Calculated properties

r2SCAN+rVV10 run on PbNbO3F [P21/c], (1 0 0) facet finished: E_surf = 0.39 J/m2
r2SCAN+rVV10 run on PbLa2Te4 [C2/m], (1 0 0) facet finished: E_surf = 0.26 J/m2
r2SCAN run on Zn23Be8SnTe32 [P-42m], (1 0 1) facet finished: E_surf = 0.27 J/m2
r2SCAN+rVV10 run on In2SnO5 [Cmcm], (0 0 1) facet, 5.2 Å slab finished: E_surf = 1.57 J/m2
r2SCAN run on HfMoZn4 [F-43m], (3 1 1) facet finished: E_surf = 1.97 J/m2
r2SCAN+rVV10 run on KNaCl2 [R-3m], (10-17) facet finished: E_surf = 0.34 J/m2
r2SCAN+rVV10 run on NaAgNb4Br4F24 [P-1], (1-10) surface (remark: perhaps lowered by a distortion) finished: E_surf = 0.27 J/m2
r2SCAN+rVV10 run on K2PdCl4 [P4/mmm], (1 1 1) facet, terminated by Cl over K2PdCl2 finished: E_surf = 0.23 J/m2
r2SCAN run on Ac2Pd6Si [R-3m], (10-11) facet finished: E_surf = 0.98 J/m2
HISS+SOC run on Ga2AlSb3 [P63mc], (10-10) facet, 11.2 Å slab (remark: doubtful: it includes the strain energy of another functional's geometry) finished: E_surf = 0.55 J/m2
r2SCAN run on YbSe2 [P4/nmm], (1 0 0) facet, terminated by a half layer of YbSe2 over YbSe2 finished: E_surf = 0.72 J/m2
r2SCAN+rVV10 run on BaSr2SnO [P4/mmm], (0 0 1) facet, terminated by a half layer of Sr2O over BaSn finished: E_surf = 0.87 J/m2
r2SCAN run on Ru3RhAl4 [P4/mmm], (1 1 0) facet, 8.4 Å slab finished: E_surf = 2.42 J/m2
r2SCAN run on NbMnCo2 [P4/mmm], (1 0 3) facet finished: E_surf = 2.56 J/m2
LDA run on Cs2BaSiO4 [C2/m], (1 1 1) facet (remark: perhaps lowered by a distortion) finished: E_surf = 0.52 J/m2
HISS run on Au2Sn3 [R-3c], (10-10) facet, 8.4 Å slab (remark: doubtful: it includes the strain energy of another functional's geometry) finished: E_surf = 0.46 J/m2
r2SCAN run on orthorhombic BaPuO3, (1 0 0) facet, terminated by 2 O over BaO finished: E_surf = 0.97 J/m2
PBEsol run on K4MgCdSn2 [P-6m2], (11-20) facet, 5.2 Å slab finished: E_surf = 0.27 J/m2
r2SCAN run on ScCo2Si2 [I4/mmm], (1 0 4) facet, nonmagnetic calculation finished: E_surf = 2.09 J/m2
HSE06 run on Rh3Pt [I4/mmm], (1 0 0) facet, 7.6 Å slab (remark: doubtful: it includes the strain energy of another functional's geometry) finished: E_surf = 2.58 J/m2
r2SCAN run on calciotantite (CaTa4O11), (11-20) facet finished: E_surf = 1.05 J/m2
r2SCAN+rVV10 run on Nd7S6Cl9 [P2/c], (3 1 1) facet, terminated by Cl over Cl, Cl and S2Cl2 finished: E_surf = 0.55 J/m2
r2SCAN run on Co [Fm-3m], (111) surface finished: E_surf = 2.41 J/m2 [observed: Co (Fm-3m): mean surface energy = 1.95 J/m² (solid at melting point)]
r2SCAN run on MnNiAs [Pnma], (2 1 0) facet finished: E_surf = 0.91 J/m2
r2SCAN run on Na2Mg3Br8 [R-3m], (01-15) facet finished: E_surf = 0.22 J/m2
r2SCAN run on Na3BiO3 [I-43m], (3 1 0) facet finished: E_surf = 0.40 J/m2
r2SCAN run on Cu2B2Se3S [C2], (3 0 -1) facet finished: E_surf = 0.40 J/m2
r2SCAN+rVV10 run on LuRh3C [Pm-3m], (2 1 1) facet finished: E_surf = 2.48 J/m2
r2SCAN run on SrSn4 [Cmcm], (1 5 0) facet, terminated by SrSn over 6 Sn finished: E_surf = 0.40 J/m2
PBEsol run on Zr2NiZn3 [P63/mmc], (10-10) facet, 13.2 Å slab finished: E_surf = 1.78 J/m2
r2SCAN run on Zr2ON2 [Fddd], (013) surface finished: E_surf = 1.21 J/m2
r2SCAN run on LiHSeO3 [P212121], (1 0 2) facet, terminated by LiHO2 over O finished: E_surf = 0.28 J/m2